DFT results

Compound  Space group  Functional  Result
Pt2Y2Ca  P4/mbm, No. 127  r²SCAN  V_zz(Ca) 2.98 ×10²¹ V/m²; Ca quadrupolar asymmetry parameter η_Q 0.00; abs(C_Q) for Ca 2.94 MHz; highest Ca NQR frequency 0.630 MHz; V_zz(Y) 6.11 ×10²¹ V/m²; Y quadrupolar asymmetry parameter η_Q 0.26
SnZn2Sc5  I4/mcm, No. 140  r²SCAN  V_zz(Zn) -4.36 ×10²¹ V/m²; Zn quadrupolar asymmetry parameter η_Q 0.78; abs(C_Q) for Zn 12.9 MHz; highest Zn NQR frequency 3.53 MHz; V_zz(Sn) -4.16 ×10²¹ V/m²; Sn quadrupolar asymmetry parameter η_Q 0.00